Y2Pd6Si (R-3m)
functional: r2SCAN
conventional cell volume (hexagonal axes): 471.1 Å³
number of atoms in the cell: 27
volume per atom: 17.45 Å³